Simulation summary

When the (110) surface of MgGa2GeO6 (space group C2/c) (12.9 Å film) is calculated with r²SCAN+D3(BJ), the surface electron affinity is 4.73 eV.